DFT results

compound, space group, system, method, HSE06 band gap before the G0W0 quasiparticle correction [eV]
Cu2ZnO4, Fd-3m, start: HSE06, DFT (HSE06), 1.57